{"formula": "GaHfP2F", "sg": "P-6m2", "xc": "GGA-PBEsol", "conventional cell volume (5 atoms) [Å³]": 93.00}
{"formula": "VW2S4", "sg": "C2/m, no. 12", "xc": "HSE", "conventional cell volume (14 atoms) [Å³]": 232.2}
{"formula": "BaAl2SnO6", "sg": "P4/mmm", "xc": "PW91", "conventional cell volume [Å³]": 112.1, "number of atoms in the cell": 10, "volume per atom [Å³]": 11.21}
{"formula": "AlGeP", "sg": "P3m1, no. 156", "xc": "r²SCAN", "conventional cell volume [Å³]": 128.0, "number of formula units Z": 2}
{"formula": "Zn3As2O3Cl6", "sg": "I-43m, no. 217", "xc": "r2SCAN+rVV10", "conventional cell volume (Z = 4) [Å³]": 1313}
{"formula": "AsGaCl6", "sg": "R-3, no. 148", "xc": "r²SCAN", "conventional cell volume (hexagonal axes) [Å³]": 541.4, "number of atoms in the cell": 24}
{"formula": "Sr3V(BO3)3", "sg": "R-3, no. 148", "xc": "r2SCAN+U", "conventional cell volume (hexagonal axes, 96 atoms) [Å³]": 1131}
{"formula": "PbSnSe2", "sg": "R-3m, no. 166", "xc": "GGA-PBE", "conventional cell volume (hexagonal axes) [Å³]": 345.5, "number of atoms in the cell": 12}
{"formula": "FeNi5B4", "sg": "C2/m, no. 12", "xc": "GGA-PBEsol", "conventional cell volume [Å³]": 168.2, "number of atoms in the cell": 20}
{"formula": "LuAlB2O6", "sg": "C2/c, no. 15", "xc": "r²SCAN", "conventional cell volume (Z = 4) [Å³]": 338.0}
{"formula": "Ta4WC2N3", "sg": "P3m1, no. 156", "xc": "r²SCAN", "conventional cell volume (Z = 1) [Å³]": 108.5}
{"formula": "TiPt3Si3Ge", "sg": "Pm, no. 6", "xc": "SevenNet-0 (machine-learned potential)", "remark": "doubtful: it relaxed to a cell whose proportions differ from the given one's by over 8%", "conventional cell volume [Å³]": 127.0, "number of atoms in the cell": 8}
{"formula": "FrMoF6", "sg": "Immm, no. 71", "xc": "r2SCAN+U", "conventional cell volume (16 atoms) [Å³]": 495.7}
{"formula": "ordered Pt5In0.5Ga2.5", "sg": "P2/m, no. 10", "xc": "r²SCAN", "conventional cell volume [Å³]": 245.1, "number of atoms in the cell": 16}
{"formula": "fluorite-type PtAl2", "xc": "MEAM (force field)", "conventional cell volume [Å³]": 211.4, "number of formula units Z": 4, "volume per atom [Å³]": 17.62}
{"formula": "CuAsTe2", "sg": "C2/m, no. 12", "xc": "r2SCAN+rVV10", "conventional cell volume (16 atoms) [Å³]": 432.6}